## LiNiP (P4/nmm)
DFT (PBE) results
cell volume V (Z = 2): 81.05 Å³